DFT results

Meep, on r2SCAN+rVV10 run on BaAuSn (space group Imm2) finished: wire-grid extinction ratio at 248 nm = 18.7 dB, wire-grid transmittance at 248 nm = 42 %
Meep, on r2SCAN with the gap of HSE06 run on BiCl3 (space group R-3c) finished: wire-grid extinction ratio at 248 nm = 27.7 dB, wire-grid transmittance at 248 nm = 47 %
Meep, on r2SCAN+rVV10 run on Li₂BaMg₂Ge₂ (space group R3̄m) finished: wire-grid extinction ratio at 248 nm = 22.6 dB, wire-grid transmittance at 248 nm = 51 %